DFT results

We ran r2SCAN on MnCoB₂ (P1̄, triclinic) and found that its conventional cell volume is 128.3 Å³ and its number of formula units Z is 4.